Simulation summary

Q: What does r²SCAN with HSE06 band edges give for a Se self-interstitial (Se_{i}) in Sc3Se6Y (space group P21/m) (in the growth that favours it most) (remark: further charges may be stable)?
A: The formation energy with the Fermi level at midgap is 1.77 eV.